With r2SCAN+rVV10, we obtain for IrMgSbS₃ (No. 4) a total spin moment of 0.00 μB per formula unit.
With r2SCAN meta-GGA, we obtain for Mg2CoCr3S8 (R-3m) a magnetic moment of 0.00 μB per formula unit.